{"formula": "Co2Ni", "sg": "#62", "case": "u: 4.0, double counting: fixed, kelvin: 600", "xc": "PBEsol+DMFT at 600 K with U = 4 eV and a fixed double counting", "relative DMFT spectral weight of the magnetic ions at the poorer gap edge (taken as 0 for no gap or a gap set by a wide band) [%]": 0.0}
{"formula": "elpasolite caesium sodium bismuth chloride", "xc": "HSEsol", "net magnetization [μB/atom]": 0.00}
{"formula": "cubic sodium magnesium trifluoride", "xc": "HSE06", "theoretical smallest valence-to-conduction band separation at the same k-point [eV]": 8.87}
{"formula": "Ti5ZnSb3", "sg": "P63/mcm", "xc": "GGA-PBEsol", "net magnetization [μB/atom]": 0.00}
{"formula": "Cl2O3RbSeY", "sg": "#2", "xc": "DD-r2SCANH with spin-orbit coupling", "theoretical bandgap energy [eV]": 8.00}
{"formula": "Cl6I2NaNb", "sg": "#2", "case": "gap: HSE06, wavelength: 620, thickness: 500", "xc": "r2SCAN with independent particles and HSE06's gap", "electronic contribution to the relative permittivity at the independent-particle level": 4.86}
{"formula": "BaCsF3", "sg": "#62", "xc": "r²SCAN", "volumetric mass density [g/cm3]": 4.41, "energy relative to competing phases [meV per atom]": 56, "E_coh per atom [eV/atom]": 4.67}
{"formula": "Ba3SrSn3Si", "sg": "C2/m", "xc": "r²SCAN", "volumetric mass density [g/cm3]": 5.01, "energy relative to competing phases [meV per atom]": 32, "E_coh per atom [eV/atom]": 3.53, "total DOS at the Fermi energy [per eV per atom]": 0.27}
{"formula": "GdLiPb6", "sg": "#194", "xc": "r²SCAN", "heat of formation [eV/atom]": -0.26}
{"formula": "PtTa2W", "sg": "#123", "xc": "PW91", "D(E) averaged from about 0.2 eV below to about 0.2 eV above EF [states/eV per atom]": 0.791, "Fermi-surface average of vF [10⁵ m/s]": 3.892}
{"formula": "ordered Cd0.5Zn0.5S", "sg": "#122", "xc": "r2SCAN+rVV10", "net magnetization [μB/atom]": 0.00}
{"formula": "Ti2Li", "sg": "P63/mmc", "xc": "GGA-PBE", "net magnetization [μB/atom]": 0.40}
{"formula": "Na2Ni3S4", "sg": "P1", "xc": "HSE06", "theoretical bandgap energy [eV]": 1.54}
{"formula": "BrCl2Cu3", "sg": "#36", "xc": "r2SCAN+rVV10", "volumetric mass density [g/cm3]": 4.75, "energy relative to competing phases [meV per atom]": 20, "E_coh per atom [eV/atom]": 3.24}
{"formula": "Cs3NiO2(O2)2", "sg": "C2/c", "xc": "r2SCAN+U", "remark": "the magnetic order is undecided", "maximum on-site magnetic moment [Bohr magnetons]": 0.77, "saturation magnetisation μ_0M_s [T]": 0.15}
{"formula": "BGaNP", "sg": "#156", "case": "+3% biaxial strain parallel to (0001), zero out-of-plane strain", "xc": "GGA-PBEsol", "remark": "doubtful: the gap is so narrow that the bands may be inverted", "electron band mass [m₀]": 0.22}